Computed values

Compound; Symmetry; Functional; Conductivity-to-relaxation-time ratio (undoped, a direction, 900 K) [×10¹⁸ per Ω m s]; Intrinsic electrical conductivity in the b direction divided by the relaxation time at 900 K [×10¹⁸ per Ω m s]; σcc/τ at zero doping and T = 900 K [×10¹⁸ per Ω m s]
orthorhombic K2NaGaP2; Ibam, #72; r2SCAN+SOC; 0.00016; 8.8e-05; 0.00030